Simulation summary

Al2Au2Ba (#15) by r2SCAN -> DOS(EF) 0.36 per eV per atom
Ga4Pt2Pd2Sr3 (#164) by r2SCAN -> DOS(EF) 0.51 per eV per atom
AlZnIr2Mn2Ti2 (#115) by r2SCAN -> DOS(EF) 0.68 per eV per atom
Ni2RhZn4 (I4/mmm) by r2SCAN -> DOS(EF) 0.37 per eV per atom
CuRuSrGe2 (#119) by r2SCAN -> DOS(EF) 0.63 per eV per atom
Zn8Ni4Y (#139) by r2SCAN -> DOS(EF) 0.50 per eV per atom
Ni8ScCa3 (#160) by r2SCAN -> DOS(EF) 0.94 per eV per atom
GaPt4Ti5 (#123) by r2SCAN -> DOS(EF) 0.54 per eV per atom
Mo6V12Ti (#2) by r2SCAN -> DOS(EF) 1.05 per eV per atom
Ir2RhFe (#139) by r2SCAN -> DOS(EF) 0.71 per eV per atom
Zr2Nb4C3P3 (C2/c) by r2SCAN -> DOS(EF) 0.26 per eV per atom
PtBiTe (#31) by r²SCAN+rVV10 -> DOS(EF) 0.51 per eV per atom